Simulation summary

tetragonal Ru4Co5 (I4/mmm, tetragonal)
functional: PBEsol
density of states N(E) averaged over approximately EF ± 0.2 eV: 1.228 states/eV per atom
spin polarization near EF: -6.88 %
VRH shear modulus G: 178.6 GPa
E_VRH: 445.6 GPa
second-order elastic constant C11: 571.5 GPa
second-order elastic constant C12: 115.8 GPa

cubic HfAuLi2 (F-43m, cubic)
functional: SCAN
density of states N(E) averaged over approximately EF ± 0.2 eV: 1.198 states/eV per atom
mean carrier speed at the Fermi energy: 1.457 10⁵ m/s

rhombohedral BaNi3 (R-3m, rhombohedral)
functional: HSE06
remark: doubtful: the cells may be in different spin or electronic states, so their differences needn't come from the stated change
density of states N(E) averaged over approximately EF ± 0.2 eV: 0.557 states/eV per atom

RuRh2Pt (I4/mmm), (100) surface, 7.6 Å film
functional: r2SCAN+SOC
density of states N(E) averaged over approximately EF ± 0.2 eV: 1.604 states/eV per atom

orthorhombic Ba2PtSi (Amm2, orthorhombic), (010)-oriented surface, 10.1 Å film
functional: r2SCAN+SOC
density of states N(E) averaged over approximately EF ± 0.2 eV: 0.722 states/eV per atom

tetragonal Ba2SrAlO (P4/mmm, tetragonal)
functional: LAK
density of states N(E) averaged over approximately EF ± 0.2 eV: 0.644 states/eV per atom

rhombohedral Ir3Te4 (R-3m, rhombohedral), +0.8% biaxial strain in the (11-20) plane
functional: BLYP
density of states N(E) averaged over approximately EF ± 0.2 eV: 0.959 states/eV per atom

tetragonal Cr3Re4 (I4/mmm, tetragonal), +2.25% shear strain between [100] and [001]
functional: r2SCAN
density of states N(E) averaged over approximately EF ± 0.2 eV: 0.962 states/eV per atom
energy difference ΔE with respect to the unstrained lattice: 3.101 meV atom⁻¹
σ_shear: 3.345 GPa